Calculated properties

* amorphous 41.7Al<sub>2</sub>O<sub>3</sub>·25Ta<sub>2</sub>O<sub>5</sub>·33.3MgO: r2SCAN with HSE06's shift (remark: a learned potential made the glass) calculated Tauc gap 4.97 eV, refractive index at 633 nm 1.850
* Mn<sub>3</sub>Pt<sub>5</sub> (space group P2/m), (001) plane strained biaxially by +1%: HSE density of states within about 0.4 eV of the Fermi level 0.362 states/eV per atom, largest spin moment on one atom 4.321 μB
* CoFe (space group Fd-3m): r2SCAN + SOC orbital moments (spins along a, Fe) 0.043 μB, orbital moments (spins along a, Co) 0.075 μB
* GeSiSn<sub>2</sub> (space group Cm): PET-MAD-S 1.6 (machine-learned potential) formation energy 0.33 eV/atom
* As<sub>3</sub>In<sub>5</sub>O<sub>2</sub>S (space group Pmm2), uniaxial strain ∥ [100]: -0.8%: r²SCAN energy relative to the unstrained cell 0.426 meV/atom, uniaxial stress, positive in tension -0.655 GPa
* Br<sub>2</sub>Pb<sub>3</sub>SeTe (space group P-1): HSE (remark: doubtful: it includes the strain energy of another functional's geometry) energy of mixing from Pb3Te2Br2 and Pb3Se2Br2 in the C2/m structure 9.008 meV/atom
* CsN<sub>3</sub>O<sub>6</sub> (space group P1): HSE calculated band gap 3.22 eV
* GaYZn<sub>2</sub> (space group Amm2): r²SCAN electrons per atom (filled shells, Ga 4p) 2.8, band centre from the Fermi level (filled shells, Ga 4p) -3.01 eV